Calculated properties

1. a-Zr₁₈.₁₈Al₁₈.₁₈O₆₃.₆₄, Cᵢ center: HSE06 (remark: this method missed its lab check; a learned potential made the glass) 1σ site-to-site variation in the vertical trap level above E_V, charge state change -2 to -1 0.29 eV, 1σ site-to-site variation in the vertical trap level above E_V, charge state change -3 to -2 1.18 eV, 1σ site-to-site variation in the vertical trap level above E_V, charge state change -3 to -4 0.49 eV, 1σ site-to-site variation in the vertical trap level above E_V, charge state change -4 to -3 0.55 eV